DFT results

crystal  symmetry  theory  AFQMC cohesive energy density [eV/Å³]
Be3ZnSe4  P-43m, No. 215  derived from r²SCAN and from AFQMC on cohesion (with the RPA's size correction)  0.202